Simulation summary

DFT-r2SCAN predicts that Zn2Pt5Hf (space group I4/mmm) has a mean Hf Bader volume of 11.4 Å³, a mean Pt Bader volume of 17.9 Å³ and a mean Zn Bader volume of 10.2 Å³.

DFT-r2SCAN gives BiPd2La (space group Pmmn) a mean La Bader volume of 21.8 Å³, a mean Pd Bader volume of 21.2 Å³ and a mean Bi Bader volume of 27.9 Å³.

r²SCAN+U+rVV10 predicts that VHgBr3 (space group P-1) has a mean Hg Bader volume of 41.6 Å³, a mean V Bader volume of 10.2 Å³ and a mean Br Bader volume of 32.7 Å³.

r²SCAN+U+rVV10 predicts that MnBr2Cl (space group Pnna) has a mean Mn Bader volume of 10.4 Å³, a mean Br Bader volume of 31.7 Å³ and a mean Cl Bader volume of 28.0 Å³.

DFT-r2SCAN predicts that PbAgCe (space group P6_3mc) has a mean Ce Bader volume of 23.5 Å³, a mean Ag Bader volume of 24.7 Å³ and a mean Pb Bader volume of 32.2 Å³.

r²SCAN+rVV10 gives InCdKBr6 (space group P-31c) a mean K Bader volume of 22.0 Å³, a mean Cd Bader volume of 17.0 Å³, a mean In Bader volume of 15.2 Å³ and a mean Br Bader volume of 39.7 Å³.

DFT-r2SCAN predicts that Mo3FeS4 (space group P-1) has a mean Fe Bader volume of 12.0 Å³, a mean Mo Bader volume of 13.2 Å³ and a mean S Bader volume of 21.1 Å³.

DFT-r2SCAN predicts that Mg4ZrTa3N8 (space group R-3m) has a mean Mg Bader volume of 4.7 Å³, a mean Zr Bader volume of 10.3 Å³, a mean Ta Bader volume of 10.4 Å³ and a mean N Bader volume of 13.7 Å³.

r²SCAN+U gives CoCu2YSr2O7 (space group Fmmm) a mean Sr Bader volume of 16.3 Å³, a mean Y Bader volume of 11.8 Å³, a mean Cu Bader volume of 9.6 Å³, a mean Co Bader volume of 10.8 Å³ and a mean O Bader volume of 13.4 Å³.

DFT-r2SCAN gives GaFe14V (space group Cmmm) a mean V Bader volume of 10.3 Å³, a mean Fe Bader volume of 11.9 Å³ and a mean Ga Bader volume of 13.3 Å³.

DFT-r2SCAN gives Zn2PdNi (space group P4/mmm) a mean Ni Bader volume of 12.4 Å³, a mean Pd Bader volume of 16.1 Å³ and a mean Zn Bader volume of 11.2 Å³.

DFT-r2SCAN gives Ba2PtAuZn (space group P21/m) a mean Ba Bader volume of 30.9 Å³, a mean Pt Bader volume of 30.0 Å³, a mean Au Bader volume of 38.0 Å³ and a mean Zn Bader volume of 17.9 Å³.

r²SCAN+rVV10 gives C6H9N2O5P (space group Cc) a mean C Bader volume of 9.9 Å³, a mean H Bader volume of 3.5 Å³, a mean P Bader volume of 2.9 Å³, a mean O Bader volume of 17.9 Å³ and a mean N Bader volume of 16.1 Å³.

DFT-r2SCAN gives Au4AgMg5 (space group P4/mmm) a mean Mg Bader volume of 5.8 Å³, a mean Ag Bader volume of 28.4 Å³ and a mean Au Bader volume of 29.6 Å³.

DFT-r2SCAN predicts that Ag6Ca12Sr (space group Im-3) has a mean Sr Bader volume of 98.9 Å³, a mean Ca Bader volume of 21.9 Å³ and a mean Ag Bader volume of 47.7 Å³.

DFT-r2SCAN predicts that RuNi2Ta (space group I4/mmm) has a mean Ta Bader volume of 12.5 Å³, a mean Ni Bader volume of 11.8 Å³ and a mean Ru Bader volume of 15.7 Å³.

DFT-r2SCAN gives Sc2Ni2Sn (space group Immm) a mean Sc Bader volume of 11.5 Å³, a mean Ni Bader volume of 18.5 Å³ and a mean Sn Bader volume of 25.5 Å³.

DFT-r2SCAN predicts that Pt8LaSr3 (space group R3m) has a mean Sr Bader volume of 16.5 Å³, a mean La Bader volume of 20.0 Å³ and a mean Pt Bader volume of 21.2 Å³.

DFT-r2SCAN gives Rh17La7P12 (space group C2/m) a mean La Bader volume of 19.3 Å³, a mean Rh Bader volume of 16.7 Å³ and a mean P Bader volume of 15.5 Å³.

DFT-r2SCAN predicts that MoVB2 (space group Pmc2_1) has a mean V Bader volume of 8.7 Å³, a mean Mo Bader volume of 12.9 Å³ and a mean B Bader volume of 8.5 Å³.

DFT-r2SCAN gives anticotunnite magnesium silicide a mean Mg Bader volume of 6.9 Å³ and a mean Si Bader volume of 44.8 Å³.

DFT-r2SCAN gives BiNb2Ti4 (space group C2) a mean Ti Bader volume of 14.2 Å³, a mean Nb Bader volume of 22.0 Å³ and a mean Bi Bader volume of 29.6 Å³.

DFT-r2SCAN predicts that Y6As5F (space group C2/m) has a mean Y Bader volume of 16.2 Å³, a mean As Bader volume of 33.7 Å³ and a mean F Bader volume of 18.2 Å³.

DFT-r2SCAN gives Er2Au2In (space group P4/mbm) a mean Er Bader volume of 15.8 Å³, a mean Au Bader volume of 27.2 Å³ and a mean In Bader volume of 27.1 Å³.

DFT-r2SCAN gives GaCu5Y6 (space group Cmmm) a mean Y Bader volume of 16.8 Å³, a mean Cu Bader volume of 25.0 Å³ and a mean Ga Bader volume of 28.2 Å³.

DFT-r2SCAN gives EuBe13 (space group Fm-3c) a mean Eu Bader volume of 17.3 Å³ and a mean Be Bader volume of 9.1 Å³.

DFT-r2SCAN gives SnCuY3S7 (space group P6_3) a mean Y Bader volume of 14.8 Å³, a mean Cu Bader volume of 13.6 Å³, a mean Sn Bader volume of 16.1 Å³ and a mean S Bader volume of 26.1 Å³.

DFT-r2SCAN gives AlIrNb (space group P-62m) a mean Nb Bader volume of 13.8 Å³, a mean Ir Bader volume of 25.8 Å³ and a mean Al Bader volume of 7.2 Å³.

DFT-r2SCAN gives CaRhGa (space group P4/nmm) a mean Ca Bader volume of 15.4 Å³, a mean Rh Bader volume of 21.2 Å³ and a mean Ga Bader volume of 26.5 Å³.

DFT-r2SCAN gives Sn2Ni2Ce (space group I4/mmm) a mean Ce Bader volume of 22.4 Å³, a mean Ni Bader volume of 16.2 Å³ and a mean Sn Bader volume of 23.6 Å³.

DFT-r2SCAN gives YbCa2SbO6 (space group Pc) a mean Ca Bader volume of 11.6 Å³, a mean Yb Bader volume of 12.7 Å³, a mean Sb Bader volume of 8.9 Å³ and a mean O Bader volume of 14.1 Å³.

r²SCAN+rVV10 predicts that Al2Sr2BaP4 (space group C2/m) has a mean Ba Bader volume of 27.4 Å³, a mean Sr Bader volume of 21.5 Å³, a mean Al Bader volume of 6.7 Å³ and a mean P Bader volume of 40.0 Å³.